First-principles data

Ge2Sn4S3Se3 (P2/m, no. 10) / PBEsol / unit cell volume (Z = 1): 280.9 Å³
TaNbN2 (P3m1, no. 156) / r2SCAN / unit cell volume: 156.7 Å³ / number of formula units Z: 3 / volume per atom: 13.06 Å³
Ta3Mo4 (I4/mmm, no. 139) / r2SCAN / unit cell volume (Z = 2): 230.9 Å³ / volume per atom: 16.49 Å³
WSeO6 (R-3) / r2SCAN / unit cell volume (hexagonal axes): 260.2 Å³ / number of formula units Z: 3
ThCr2Si2-type ScCo2Si2 / PET-OMAD-S (machine-learned potential) / unit cell volume (10 atoms): 132.3 Å³ / volume per atom: 13.23 Å³
In6GaSb7 (R3) / PBEsol / unit cell volume (hexagonal axes): 1415 Å³ / number of atoms in the cell: 42
HfZr3P4 (P3m1, no. 156) / PET-OMat-S (machine-learned potential) / unit cell volume: 296.8 Å³ / number of formula units Z: 2
rock-salt indium monoselenide / PBE / unit cell volume: 206.9 Å³ / number of atoms in the cell: 8
InAuCuSn (P3m1) / PBEsol / unit cell volume: 80.01 Å³ / number of atoms in the cell: 4
TcMn2C (P63/mmc, no. 194) / r2SCAN / unit cell volume (8 atoms): 88.32 Å³
Au4AgSn (C2/m, no. 12) / PBEsol / unit cell volume: 213.9 Å³ / number of atoms in the cell: 12 / volume per atom: 17.83 Å³
K3P (potassium phosphide) (Fm-3m, no. 225) / r2SCAN / unit cell volume: 492.8 Å³ / number of atoms in the cell: 16 / volume per atom: 30.80 Å³
Nb3MoSi4 (Pm) / PBE / unit cell volume (Z = 1): 122.1 Å³
NbCd3 (Pm-3m) / r2SCAN / unit cell volume: 77.96 Å³ / number of atoms in the cell: 4 / volume per atom: 19.49 Å³
BAs (boron arsenide) (R-3m, no. 166) / GFN1-xTB (tight binding) / unit cell volume (hexagonal axes): 161.5 Å³ / number of atoms in the cell: 12
Ti4Ge2AlPb (P2/m, no. 10) / HSE12 / unit cell volume: 148.2 Å³ / number of formula units Z: 1 / volume per atom: 18.52 Å³
Rb3Cl2Br (P-3m1, no. 164) / PBEsol+D3 / unit cell volume (6 atoms): 221.0 Å³
GeSn (Pmma) / WC / unit cell volume: 117.2 Å³ / number of atoms in the cell: 4
La5Si3 (I4/mcm, no. 140) / vdW-DF3-opt2 / unit cell volume: 868.2 Å³ / number of formula units Z: 4
TiAgF6 (P-1, no. 2) / HSE06 / unit cell volume: 125.8 Å³ / number of atoms in the cell: 8
Ga4BNP4 (Cm, no. 8) / PBEsol / unit cell volume: 325.5 Å³ / number of atoms in the cell: 20
PbHg2ZnSe4 (Pm, no. 6) / r2SCAN / unit cell volume: 238.5 Å³ / number of atoms in the cell: 8
Bi2WO6 (bismuth tungstate) (Aea2, no. 41) / PBE / unit cell volume (36 atoms): 526.3 Å³ / volume per atom: 14.62 Å³
HfSi (hafnium monosilicide) (Cmmm, no. 65) / PBEsol / unit cell volume (Z = 2): 68.34 Å³ / volume per atom: 17.08 Å³
KBrF6 (R-3m) / PET-OMAD-S+D3(BJ) (machine-learned potential) / unit cell volume (hexagonal axes): 358.6 Å³ / number of atoms in the cell: 24
Nb4WSi3 (I4/mcm, no. 140) / r2SCAN / unit cell volume: 502.4 Å³ / number of formula units Z: 4 / volume per atom: 15.70 Å³
Bi2NiGaO6 (R3) / r²SCAN+U / unit cell volume (hexagonal axes): 366.6 Å³ / number of atoms in the cell: 30
CaGe2As2 (R-3m) / r2SCAN / unit cell volume (hexagonal axes, Z = 3): 338.1 Å³ / volume per atom: 22.54 Å³
spinel CoCr2O4 (Fd-3m) / rigid-ion Morse (force field) (remark: not the ground state) / unit cell volume (Z = 8): 589.5 Å³ / volume per atom: 10.53 Å³
MoWTe4 (P-6m2, no. 187) / rev-vdW-DF2 / unit cell volume: 153.9 Å³ / number of formula units Z: 1
Li2CrO3 (C2/c, no. 15) / r²SCAN+U / unit cell volume: 237.4 Å³ / number of formula units Z: 4
GaB3N4 (P-43m, no. 215) / r²SCAN+D3(BJ) / unit cell volume (8 atoms): 57.83 Å³ / volume per atom: 7.229 Å³